First-principles data

Task: estimate the PBEsol+DMFT at 600 K, paramagnetic result for orthorhombic Ga₂VO₄ in Imma.
Answer: largest instantaneous local magnetic moment along one axis from DMFT 2.98 Bohr magnetons, largest screened local moment along one axis from paramagnetic DMFT 2.90 Bohr magnetons and Eg (DMFT, paramagnetic) 0.4 eV

Q: What does PBEsol+DMFT at 600 K, paramagnetic give for Mn4OF6 in P42/nmc?
A: The largest instantaneous local magnetic moment along one axis from DMFT is 4.92 Bohr magnetons, the largest screened local moment along one axis from paramagnetic DMFT is 4.91 Bohr magnetons and the Eg (DMFT, paramagnetic) is 4.87 eV.